Computed values

formula  space group  theory  result
tetragonal SnCl4  I4/mmm  PBE+D3(BJ)  V/N 27.0 Å^3/atom
Na2TlBiSe4  R-3m  r²SCAN  V/N 26.1 Å^3/atom
orthorhombic Sc2ClF5  Cmmm  r2SCAN+rVV10  incompressibility 49 GPa
tetragonal Bi2PdLa  P4/nmm  r²SCAN  magnetization M 0.00 μB/atom